Calculated properties

Sr$_2$PdCu$_3$Ga$_4$ (space group P$\bar{4}$m2) by r²SCAN => plasma frequency 5.36 eV, rms Fermi velocity 6.51 ×10⁵ m/s, resistivity times mean free path 12.0 ×10⁻¹⁶ Ω m², lowest plasma frequency 4.03 eV, highest plasma frequency 5.92 eV, resistivity times mean free path along best axis 9.68 ×10⁻¹⁶ Ω m²